According to rVV10, SnGeSe<sub>2</sub> in P2<sub>1</sub>/c, No. 14 has a cell volume of 432.7 Å³, a number of formula units Z of 4 and a volume per atom of 27.05 Å³.

At the HISS level, SrAgSi in P63/mmc shows a cell volume (6 atoms) of 152.8 Å³ and a volume per atom of 25.47 Å³.

According to r²SCAN, TaLiO<sub>2</sub> in R3m, No. 160 has a cell volume (hexagonal axes, Z = 6) of 236.9 Å³.

At the r²SCAN level, Ba2RuCuGa6 in R-3m shows a cell volume (hexagonal axes) of 658.8 Å³, a number of formula units Z of 3 and a volume per atom of 21.96 Å³.